monoclinic Tl2CsBrF2 (#11) by r2SCAN+rVV10 -> electric field gradient V_zz at Cs -5.81 ×10²¹ V/m², η of the EFG at Cs 0.72, size of the Cs NMR quadrupolar coupling C_Q 0.482 MHz, highest NQR transition frequency for Cs 0.098 MHz, electric field gradient V_zz at Br -4.31 ×10²¹ V/m², η of the EFG at Br 0.75
rhombohedral V3ScO6 (#146) by HISS -> volume per atom 10 A^3/atom